CoSbTe (P2/m, No. 10) was studied in DFT (r2SCAN), where its ΔHf equals -0.1 eV/atom.
GaAu3Mg4 (P4/mmm, No. 123) was studied in DFT (r2SCAN), where its ρλ along the worst axis equals 10.3 ×10⁻¹⁶ Ω m².
ZrCaN2 (R-3m, No. 166) was studied in r2SCAN's bands fitted to HSE06's (with spin-orbit coupling), where its energy gap Eg of the band structure used, at the HSE06+SOC level equals 1.38 eV.
Within DFT (r2SCAN), Cd3O2F2 (P2_1/c, No. 14) is found to have an average Cd Bader charge of 1.33 e, an average O Bader charge of -1.20 e and an average F Bader charge of -0.79 e.
Within DFT (r2SCAN), AgPdBa2 (Fm-3m, No. 225) is found to have a Fermi-level DOS projected onto Ba 5d orbitals (per eV per Ba atom) of 0.69, a Fermi-level DOS projected onto Pd 4d orbitals (per eV per Pd atom) of 0.079 and a Fermi-level DOS projected onto Ag 4d orbitals (per eV per Ag atom) of 0.019.
Within r2SCAN shifted to the HSE06 gap, epsilon-vanadium oxyphosphate (Cc, No. 9) is found to have a long-wavelength limit of the optical refractive index n∞ of 2.05, a clamped-ion dielectric permittivity ε(∞) of 4.20, an index of refraction at 589 nm of 2.15, an optical birefringence (λ → ∞) of 0.072, a refractive-index anisotropy at 589 nm of 0.069 and an Abbe no. of 14.
Within r2SCAN with HSE06 band edges, magnesium at the indium position in InLi4AsO6 (C2, No. 5) (remark: further charges may be stable) is found to have a number of unpaired spins in charge state 0 of 1 and a number of unpaired spins in charge state -1 of 0.00.
Within DFT-PBEsol, GaY2La (P4/mmm, No. 123) is found to have a ΘD (elastic) of 243.5 K.
Ge2As2Te5 (P-3m1, No. 164) was studied in r2SCAN + spin-orbit coupling (remark: The undoped crystal's own electrons and holes change the coefficient by 10 μV/K or more up to 10¹⁸ per cm³ at 300 K, up to 10¹⁹ at 600 K and up to 10²⁰ at 900 K, and the second set's often at heavier doping and lower temperature too. Those values hang on the gap, and on giving electrons and holes the same relaxation time. r2SCAN usually makes a gap too narrow. HSE06 gives these bands a gap of 0.37 eV), where its intrinsic Saa(300 K) equals -32 μV K⁻¹, its intrinsic Saa(600 K) equals -14 μV K⁻¹, its intrinsic Saa(900 K) equals -29 μV K⁻¹, its intrinsic Seebeck coefficient along the c axis at room temperature equals 362 μV K⁻¹, its intrinsic Seebeck coefficient along the c axis at 600 K equals 207 μV K⁻¹ and its intrinsic Seebeck coefficient along the c axis at 900 K equals 97 μV K⁻¹.
FeY7Cl12 (R-3, No. 148) was studied in r2SCAN+rVV10 shifted to the HSE06 gap, where its no(589 nm) equals 2.61 and its RI at 589 nm (along c) equals 2.40.
Within DFT (r2SCAN), Bi2LaO4At (P4/mmm, No. 123) is found to have a shortest Bi–O bond length of 2.26 Å, a shortest La–O bond length of 2.51 Å and a shortest Bi–At bond length of 3.74 Å.
Within rev-vdW-DF2, Pt2ZrS2Se4 (C2/m, No. 12) is found to have a calculated band gap of 0.5 eV.